Simulation summary

compound, space group, case, method, remark, result
largely disordered Lu on amorphous HfO2 with 4.5 O/nm² between them, -, -, r2SCAN, a learned potential made the glass; this method failed its lab check, effective work function (EWF) 3.381 eV
orthorhombic CaO5Sn2, Cmcm, -, r2SCAN, -, average net Bader charge per Ca atom 1.59 e; average net Bader charge per Sn atom 2.55 e; average net Bader charge per O atom -1.34 e
tetragonal CrMo3Rh4, I4/mmm, -, r2SCAN, -, calculated electronic band gap 0.00 eV
super-Cmcm InSb, -, -, r2SCAN, -, ρ (I ∥ a) at 300 K 20 uOhm cm; b-axis resistivity at 300 K 21 uOhm cm; resistivity parallel to c at 300 K 100 uOhm cm
tetragonal Ni14TaW, P4/mmm, -, r2SCAN, -, net μ_spin (SOC) 3.93 μB per formula unit
tetragonal BaBi4Mg2Sr, I4mm, -, r2SCAN+rVV10, -, PDOS(EF) of barium 5d orbitals per eV per atom of Ba 0.35; PDOS(EF) of strontium 4d orbitals per eV per atom of Sr 0.25; PDOS(EF) of bismuth 6s orbitals per eV per atom of Bi 0.004; PDOS(EF) of bismuth 6p orbitals per eV per atom of Bi 0.21
triclinic HgC12N6H8Br2, P-1, -, r2SCAN+rVV10, -, conduction-band effective mass 3.10 m0
gamma-AlTi, P4/mmm, -, PBEsol, -, minimum optical phonon frequency ω_min at the Γ point (imaginary modes negative) 306.4 1/cm
orthorhombic Cl4InK3, Cmmm, -, HSE06, -, calculated electronic band gap 4.30 eV
orthorhombic AuSe2Y, Pmn21, -, r2SCAN+rVV10, -, per-axis rms displacement of Y atoms from equilibrium at 298 K 0.118 Å; per-axis rms displacement of Au atoms from equilibrium at 298 K 0.170 Å; per-axis rms displacement of Se atoms from equilibrium at 298 K 0.114 Å
tetragonal Ge2O6W, P42/mnm, temperature: 300, r2SCAN+U, -, "Γ_4ph/Γ_total of heat-carrying phonons at 300 K (r2SCAN+U, BTE) 2.3 %; r2SCAN+U BTE phonon MFP at 50% thermal conductivity accumulation at 300 K 38.3 nm; r2SCAN+U isotope effect P = κ_pure/κ_nat − 1 on the lattice thermal conductivity at 300 K 1.9 %"
orthorhombic C6H8MnO4S2, P21212, -, r2SCAN+rVV10, -, calculated band gap of the monolayer 3.02 eV; calculated smallest direct gap of the isolated layer 3.08 eV